ErNiPb (space group No. 62)
functional: DFT-PBE
unit cell volume: 251.4 Å³
number of formula units Z: 4

Na2ScBr4F (space group I4/m)
functional: r2SCAN+rVV10
unit-cell volume: 891.8 Å³
number of formula units Z: 4